DFT results

According to r2SCAN, Br$_2$Cl$_4$Rb$_2$Ti (I4/m) (in the Rb$_2$ZrCl$_4$Br$_2$ lattice) has a wavenumber of the lowest-lying optical phonon at the Brillouin zone centre (negative if imaginary) of 24.62 cm⁻¹.

According to PBEsol, Ti6Bi2O (C2/m) has a wavenumber of the lowest-lying optical phonon at the Brillouin zone centre (negative if imaginary) of 59.72 cm⁻¹.

At the r2SCAN level, CuAu-type As$_2$GaIn (+3% [001] uniaxial strain) (remark: doubtful: the differences between the cells may be largely numerical noise or rounding) shows a wavenumber of the lowest-lying optical phonon at the Brillouin zone centre (negative if imaginary) of 64.89 cm⁻¹.

At the HSE06 level, In2BiTe (R-3m) shows a wavenumber of the lowest-lying optical phonon at the Brillouin zone centre (negative if imaginary) of 59.98 cm⁻¹.